Computed values

Task: estimate the r²SCAN result for IrZrSi (space group P-62m, hexagonal).
Answer: conventional cell volume 143.6 Å³ and number of formula units Z 3

Q: What does LDA give for NaAuC2 (space group P4/mmm)?
A: The volume of the unit cell (4 atoms) is 66.45 Å³.

Q: What does EAM (force field) give for Au3Mo (space group I4/mmm, tetragonal) (remark: doubtful: it relaxed to a cell whose proportions differ from the given one's by over 8%)?
A: The unit-cell volume (8 atoms) is 137.9 Å³ and the volume per atom is 17.23 Å³.

Task: estimate the GGA-PBEsol result for Be2CdSTe2 (space group C222, orthorhombic).
Answer: conventional cell volume 247.8 Å³ and number of formula units Z 2